| crystal | symmetry | functional | result |
|---|---|---|---|
| Ba4La4Cu4O18B3 | Pmm2, #25 | r2SCAN+U | cell volume 475.2 Å³; number of atoms in the cell 33 |
| CaLa2GeN | P4/mmm | HISS | cell volume 121.2 Å³; number of formula units Z 1; volume per atom 24.23 Å³ |
| CuPd6Fe | P4/mmm, #123 | DFT (PBEsol) | cell volume (Z = 1) 111.1 Å³ |
| manganese metal (Mn) | Fm-3m, #225 | PET-OMAD-S (machine-learned potential) | cell volume (4 atoms) 41.47 Å³ |